Computed values

zircon-type LuPO4 (I41/amd) by r2SCAN → magnetic moment 0.00 μB/formula unit
rhombohedral Ag2MnWO6 (silver manganese tungsten oxide) (No. 146) by LAK (remark: another spin order may be lower) → net moment 3.0 μB/formula unit
cubic SrVF6 (strontium vanadium fluoride) (No. 225) by LAK → net moment per formula unit 1.00 μB
monoclinic Ra2SnBr3Cl3 (No. 14) by HSEsol → total spin moment per formula unit 0.00 μB
tetragonal KNa2RhH4 (potassium sodium rhodium hydride) (No. 87) by r2SCAN → total magnetic moment 0.00 μB per formula unit
orthorhombic BaSrFe2O5 (barium strontium iron oxide) (No. 71) by r2SCAN → magnetic moment 0.00 μB per formula unit
Co2RhAl (P4/mmm) by r2SCAN+SOC (remark: another spin order may be lower) → total spin moment 3.86 μB/formula unit
monoclinic NaLi2VF6 (sodium lithium vanadium fluoride) (No. 14) by PBE+U (remark: another spin order may be lower) → magnetic moment per formula unit 2.0 μB
hexagonal Sm6Ni15Sb10 (samarium nickel antimonide) (No. 176) by r2SCAN+rVV10 (remark: 4f moments left out) → total magnetic moment 0.00 μB/formula unit
USn3 (Pm-3m) by r2SCAN → total spin moment 0.00 μB per formula unit
SrPtO3 (Pnma) by r2SCAN → net magnetic moment 0.00 μB per formula unit
chalcopyrite silver aluminium sulfide by r2SCAN → net moment per formula unit 0.00 μB